Calculated properties

SrLa2Se4 (112) (I-42d) by r²SCAN -> surface energy per unit area 0.64 J m⁻²
CaHfRh (P4/nmm) by r²SCAN -> shear modulus of elasticity 18.7 GPa, Young's modulus (Y) 51.2 GPa, Poisson coefficient 0.36, mass per unit volume 7.26 g/cm3, bulk modulus 59.2 GPa, universal anisotropy index A^U 0.98
Sc2NCl2 (P-3m1) by rev-vdW-DF2 -> total magnetic moment per atom 0.00 μB/atom
HfTiSi2C4 (P3m1) by MS0 -> computed lowest direct band-gap energy E_dir 1.351 eV